{"compound": "Lu2CoMnO6", "space_group": "P21/c", "method": "r2SCAN+U", "m*_DOS,e [m_e]": 3.41, "hole density-of-states effective mass [m_e]": 8.11, "minimum energy separation to the next conduction band for states near the CBM [eV]": 0.00, "lightest principal electron mass [m_e]": 1.83, "electron effective mass in the heaviest direction [m_e]": 5.53, "energy separation between the CBM and the opposite-spin conduction band edge [eV]": 0.85}